DFT results

## Sr3Al2O6 [I4/mmm], (001) surface, ending in O over Sr, from the bulk band edges
hybrid DFT (HSE06) results
surface IP: 4.42 eV